Simulation summary

Crystal & Space group & Theory & Remark & Result \\
\hline
Co3GeTe4 & #121 & PET-OMat-S (machine-learned potential) & - & unit cell volume 404.5 Å³; number of formula units Z 2 \\
La2SbSe & #12 & DFT-LDA & - & cell volume (Z = 2) 239.6 Å³ \\
VGaO4 & #65 & CHGNet 0.3.0 (machine-learned potential) & - & unit cell volume 123.2 Å³; number of formula units Z 2; volume per atom 10.26 Å³ \\
W3Ta2Ti & #123 & GGA-PBEsol & - & cell volume V (6 atoms) 97.22 Å³ \\
Mn2Sb2Te5 & #164 & PBE+D3(BJ) & - & unit cell volume (Z = 1) 247.8 Å³ \\
CrBaSb2 & #139 & SevenNet-l3i5 (machine-learned potential) & doubtful: it relaxed to a cell whose proportions differ from the given one's by over 8% & unit cell volume (Z = 4) 492.3 Å³ \\
ZnNb2 & #129 & MS-PBEl & - & volume of the conventional unit cell (6 atoms) 101.6 Å³; volume per atom 16.93 Å³ \\
SnAl5 & #65 & r2SCAN meta-GGA & - & volume of the conventional unit cell (Z = 2) 213.6 Å³; volume per atom 17.80 Å³ \\